DFT results

1. Ba2LaCu5S6 in C2/m, neutral missing S atom (VS) (3-fold site), 42-atom cell, from the pure elements: PET-OMat-S (machine-learned potential) formation energy 2.68 eV
2. Rb2ZrF6 in P-3m1: rev-vdW-DF2 formation energy -3.53 eV per atom
3. Fe4CoB2P in I4/mcm: DFT (r2SCAN) resistivity times mean free path along worst axis 13.8 ×10⁻¹⁶ Ω m², spin polarisation of current 52 %
4. BaPd3Rh4O12 in Im-3: hybrid DFT (HSE06) sizes of the largest moments within atomic spheres (Pd) 0.32 μB, sizes of the largest moments within atomic spheres (Rh) 0.25 μB, sizes of the largest moments within atomic spheres (O) 0.15 μB
5. NiRh2Zn3 in P-3m1: DFT (r2SCAN) nearest neighbours (Rh–Zn) 2.51 Å, nearest neighbours (Ni–Zn) 2.52 Å
6. Zr2Ta2Rh in I4/mmm, (110) surface, 9.4 Å film: hybrid DFT (HSE06) density of states within about 0.2 eV of the Fermi level 0.563 states/eV per atom
7. PbBiO2I in Cmcm: DFT (r2SCAN) mean Bader basin volume (Pb) 22.9 Å³, mean Bader basin volume (Bi) 21.3 Å³, mean Bader basin volume (O) 14.0 Å³, mean Bader basin volume (I) 42.1 Å³
8. C40 VSi2 in P6422, indium dissolved at low concentration: DFT (r2SCAN) (remark: it replaces Si; with a chemical potential of -0.29 eV for the replaced atom) heat of solution from its element 2.14 eV
9. NaRhTe2 in P-3m1: r²SCAN+rVV10 shifted to the HSE06 gap calculated onset above band gap 0.41 eV, onset of direct absorption at 10 per μm 1.40 eV, direct absorption at 589 nm 52 per μm, efficiency of an ideal solar cell 0.5 μm thick by direct absorption 17.3 %
10. C22H18Cr2HgO10 in P-1: r²SCAN+rVV10 electron density of states mass 9.0 m_e, effective density of conduction states at 300 K 6.8e+20 per cm³, distance to the next conduction band 0.61 eV, hole mass 41 m_e, hole density of states mass 17 m_e, effective density of valence states at 300 K 1.8e+21 per cm³
11. Y3Fe5O12 in Ia-3d: r²SCAN0 Debye temperature 587 K; vs expt.: Debye temperature = 562 K (garnet, from elastic constants)
12. TiCo3Al2 in P4/mmm, (110) surface, 8.2 Å film: PBEsol+DMFT largest lasting moment of a d shell in the paramagnet 0.247 μB, largest instantaneous moment of a d shell 1.609 μB, mass enhancement of the quasiparticles 1.377
13. Ag2MgGeS4 in I-4, Ag vacancy, site 2c at 0 0.5 0.25, in the growth that favours it most: r²SCAN with HSE06 band edges (remark: further charges may be stable) formation energy with Fermi level at valence band top (charge +1) 1.47 eV, formation energy with Fermi level at valence band top (charge -1) 1.59 eV
14. Ag2Cr2SbS6 in C2/m, at 600 K: DFT (r2SCAN) lattice thermal conductivity within one 100 nm grain (a) 2.1 W/(m K), lattice thermal conductivity within one 100 nm grain (b) 1.9 W/(m K), lattice thermal conductivity within one 100 nm grain (c) 1.9 W/(m K)
15. RbAlP in C2/m: WC formation energy -0.48 eV per atom
16. ZnNi4O5 in Immm: r²SCAN+U mean Bader charge (Zn) 1.35 e, mean Bader charge (Ni) 1.29 e, mean Bader charge (O) -1.30 e
17. MoAl5 in P6322, at 300 K: DFT (r2SCAN) (remark: metallic, and in good metals electrons carry most of the heat; the lattice part leaves out scattering by electrons, so may be too high) electronic thermal conductivity by Wiedemann Franz at 300 K 62 W/(m K), lattice thermal conductivity 12 W/(m K), isotopically pure lattice thermal conductivity 12 W/(m K), lattice thermal conductivity in 100 nm grains 8.3 W/(m K), lattice thermal diffusivity 5.1 mm²/s, isochoric heat capacity 2.39 MJ/(m³ K), heat capacity weighted anharmonic linewidth percent of frequency 0.76
18. Ba2BiMnS5 in Cmc21: r²SCAN+rVV10 quadrupole coupling size (Mn) 68.0 MHz, highest NQR line (Mn) 20.3 MHz
19. InZrTe in P4/nmm: DFT (PBEsol) calculated band gap 0.00 eV
20. Li2HfBr6 in P-31c: r²SCAN+rVV10 distance to the next valence band 0.03 eV
21. ZrSiO4 in I41/amd, +2% biaxial strain in the (110) plane, other dimensions held: hybrid DFT (HSE06) mean distance to the nearest neighbour 1.727 Å, shortest distance from O to its first shell of neighbours 1.639 Å, longest distance from O to its first shell of neighbours 1.639 Å
22. Nb2IrPt5 in I4/mmm, -1% uniaxial strain along [100]: DFT (PBEsol) lowest optical phonon at the zone centre (negative if imaginary) 69.41 cm⁻¹
23. La6Co13Pb in I4/mcm: DFT (r2SCAN) electrons per atom (filled shells, Pb 6s) 1.4, band centre from the Fermi level (filled shells, Pb 6s) -8.54 eV, electrons per atom (filled shells, Pb 6p) 3.0, band centre from the Fermi level (filled shells, Pb 6p) -1.67 eV
24. MoCo2Zn in Fm-3m: DFT (r2SCAN) magnetisation 0.48 T, spin polarisation at Fermi level 72 %